Computed values

formula & space group & functional & result \\
\hline
FeHf2ZrN5 & C2/m & DFT-r2SCAN & volume of the unit cell (Z = 8) 877.7 Å³; volume per atom 12.19 Å³ \\
Na2Sb4O11 & R-3c & DFT-r2SCAN & volume of the unit cell (hexagonal axes) 1200 Å³; number of formula units Z 6 \\
Sr2CuS3 (strontium copper sulfide) & Immm & MACE-MPA-0 (machine-learned potential) & volume of the unit cell 290.2 Å³; number of formula units Z 2 \\
PdInSb (palladium indium antimonide) & P4/nmm & OFR2 & volume of the unit cell 134.0 Å³; number of atoms in the cell 6 \\
CaLa2In3 & P-3m1 & DFT-r2SCAN & volume of the unit cell (12 atoms) 362.3 Å³ \\
Ba3Ge2Bi3O3H3 & C2/m & r2SCAN+rVV10 & volume of the unit cell (56 atoms) 1331 Å³; volume per atom 23.76 Å³ \\
hexagonal Li3P & - & SevenNet-l3i5+D3(BJ) (machine-learned potential) & volume of the unit cell 110.3 Å³; number of formula units Z 2 \\
PTaC2 & P3m1 & DFT (LDA) & volume of the unit cell (12 atoms) 154.1 Å³ \\
Ga4Al2PN5 & P1 & DFT-PBEsol & volume of the unit cell 148.4 Å³; number of atoms in the cell 12; volume per atom 12.36 Å³ \\
HfSn3Zr4S16 (hafnium tin zirconium sulfide) & C2/m & PBE+D3(BJ) & volume of the unit cell 1068 Å³; number of formula units Z 2; volume per atom 22.26 Å³ \\
CuTaO3 (copper tantalum oxide) & R-3c & r2SCANh & volume of the unit cell (hexagonal axes) 328.5 Å³; number of atoms in the cell 30 \\
InScCO & P63mc & DFT (LDA) & volume of the unit cell 105.7 Å³; number of atoms in the cell 8 \\
CoGa2GeO6 & C2/c & r2SCAN+U & volume of the unit cell 421.6 Å³; number of atoms in the cell 40 \\
CrCo5 intermetallic & P4/mmm & DFT-PBEsol & volume of the unit cell 62.45 Å³; number of atoms in the cell 6; volume per atom 10.41 Å³ \\
Ag2CdSnSe4 (silver cadmium tin selenide) & Fmm2 & PET-OMat-S (machine-learned potential) & volume of the unit cell 925.9 Å³; number of atoms in the cell 32 \\
Sr7Ta4V2O21 (strontium tantalum vanadium oxide) & P1 & DFT-r2SCAN & volume of the unit cell (Z = 1) 435.9 Å³ \\
GeSbSe3 & R-3 & rVV10 & volume of the unit cell (hexagonal axes) 830.1 Å³; number of atoms in the cell 30 \\
ZrHf2Se (zirconium hafnium selenide) & Cmcm & PET-OMat-S (machine-learned potential) & volume of the unit cell 326.9 Å³; number of formula units Z 4 \\
tetragonal KSbF6 & P42/mcm & SevenNet-0 (machine-learned potential) & volume of the unit cell (16 atoms) 282.2 Å³ \\
rocksalt HfC & Fm-3m & rev-vdW-DF2 & volume of the unit cell 99.17 Å³; number of atoms in the cell 8 \\
Ir4MgCd2Si (iridium magnesium cadmium silicide) & Amm2 & DFT-HSE06 & volume of the unit cell 479.4 Å³; number of atoms in the cell 32; volume per atom 14.98 Å³ \\
rutile HfO2 & - & MACE-MPA-0 (machine-learned potential) & volume of the unit cell (Z = 2) 76.42 Å³ \\
PbCsCO3F & P-6m2 & DFT-PBEsol & volume of the unit cell 124.2 Å³; number of formula units Z 1; volume per atom 17.74 Å³ \\
TeSe3O8 & C2 & DFT-PBEsol & volume of the unit cell (Z = 2) 335.7 Å³ \\